Calculated properties

G0W0 from r2SCAN gives Be2 Mg1 Se3 in Cmc21 a fast impact-ionisation onset E_onset (electrons, G0W0) of 7.84 eV, a theoretical Eg (G0W0, as used in the ionization rates) of 5.18 eV, an onset of fast hole impact ionization (II) in one-shot GW of 12.1 eV and a G0W0 quasiparticle lifetime of electrons 15 eV above the conduction band minimum of 0.59 fs.